{"compound": "ScZr5N4 (scandium zirconium nitride)", "space_group": "C2/m", "system": "dilute B dopant", "method": "r²SCAN", "B solution energy E_sol [eV]": -1.04, "boron solution energy E_sol at saturation [eV]": 0.47, "change in supercell volume due to one B atom [Å^3]": 5.2}